hexagonal WSnS2Se2 (No. 187) by PBE+D3(BJ) → cell volume (Z = 1) 124.5 Å³